Compound	Space group	System	Method	Result
V₆CN	P1, no. 1	-	r2SCAN	net magnetic moment μ 0.0 Bohr magnetons per atom
PbCdSn₂Se₄	P2/m, no. 10	-	PBEsol	frequency of the lowest Γ-point optical mode (negative values denote imaginary frequencies) 34.14 cm⁻¹
Cs₂NaRh₃F₁₂	R3̄m, no. 166	-	r2SCAN+SOC	VB spin splitting 0.00 meV; valence-band spin-splitting constant 0.00 eV Å; spin splitting of the conduction band 0.00 meV; k-linear conduction-band spin-splitting coefficient 0.00 eV Å
CuAgAl₂S₂Te₂	P1, no. 1	P1 order with 67% unlike pairs	r2SCAN	atomic volume 24 Å³ per atom
Zn₂Sn₂As₃P	C2, no. 5	Al-for-Zn substitution (AlZn), in the growth that favours it most	r2SCAN+rVV10 with HSE06 band edges	formation energy for EF in the middle of the band gap 0.30 eV
C4H10N12O2	Cc	-	r2SCAN+rVV10	theoretical minimum direct energy gap 3.13 eV
Ba₂ZnAl₂	Immm, no. 71	-	r2SCAN	density of states at the Fermi energy 0.58 per eV per atom
Fr2YbInI6	Fm-3m	-	r2SCAN+rVV10	nearest-neighbour Yb–I distance 3.02 Å; nearest-neighbour In–I distance 3.12 Å; nearest-neighbour Fr–I distance 4.34 Å